First-principles data

CdS0.375Te0.625 (P63mc), random alloy by hybrid DFT (HSE06) => calculated band gap 1.51 eV
CaPdVO5 (P-1) by DFT (r2SCAN) => magnitude of the V quadrupole coupling constant 3.81 MHz, maximum vanadium nuclear quadrupole resonance (NQR) frequency 0.730 MHz
Ir3Rh (Pm-3m, cubic) by DFT-PBEsol => intrinsic resistivity at 300 K 4.9 μΩ-cm
L21 GdAg2In by DFT (r2SCAN) => per-axis rms displacement of Gd atoms from equilibrium at 0 K 0.038 Å, per-axis rms displacement of Ag atoms from equilibrium at 0 K 0.048 Å, per-axis rms displacement of In atoms from equilibrium at 0 K 0.041 Å
Co4Ga3Sn (P4/mmm, tetragonal), -0.75% [100] uniaxial strain by DFT-PBEsol => average volume per atom 12.3 A^3/atom
AgZnCrF6 (P-31c, trigonal) by r2SCAN+U => highest lattice vibrational frequency 583 cm-1, phonon band centre 267 cm-1, Debye temperature ΘD based on the mean phonon frequency ⟨ω⟩ 512 K, maximum phonon gap 34 cm-1, zero-point energy correction 49.6 meV per atom, mass-specific isochoric heat capacity at 298 K 0.560 J/g·K
TaO2F (Imma), electrons by r2SCAN+SOC => thermoelectric power (TEP) at 300 K with doping of 1e+18 per cubic centimetre -467 uV/K, thermoelectric power (TEP) at 300 K with doping of 1e+19 per cubic centimetre -276 uV/K, thermoelectric power (TEP) at 300 K with doping of 1e+20 per cubic centimetre -133 uV/K, thermoelectric power (TEP) at 300 K with doping of 1e+21 per cubic centimetre -61 uV/K
ZrRhSn (P-62m, hexagonal), (11-21) surface plane, Rh-terminated, with Sn beneath by DFT (r2SCAN) => electron work function 4.50 eV